{"formula": "monoclinic Bi3AsSe2", "sg": "C2/c, no. 15", "xc": "r2SCAN+rVV10, for the best-conducting or the mean polarisation", "first plasmon energy Ep (best-conducting or mean polarisation) [eV]": 7.17}
{"formula": "orthorhombic Nd2Ga2Ge", "sg": "Cmcm, no. 63", "xc": "r2SCAN, for the best-conducting or the mean polarisation", "remark": "above a zero of ε1 at 1.10 eV that is too damped to count", "first plasmon energy Ep (best-conducting or mean polarisation) [eV]": 13.92}
{"formula": "Th2Cu2Sn", "sg": "Cmmm", "xc": "r2SCAN+rVV10, for the best-conducting or the mean polarisation", "remark": "above a zero of ε1 at 1.11 eV that is too damped to count", "first plasmon energy Ep (best-conducting or mean polarisation) [eV]": 14.12}
{"formula": "tetragonal BaSr2BiF4", "sg": "P4/mmm, no. 123", "xc": "r2SCAN, for the best-conducting or the mean polarisation", "first plasmon energy Ep (best-conducting or mean polarisation) [eV]": 2.25}